Simulation summary

HSE06 run on Cs2Ni2RhS4 (Fmmm) finished: theoretical bandgap = 1.4 eV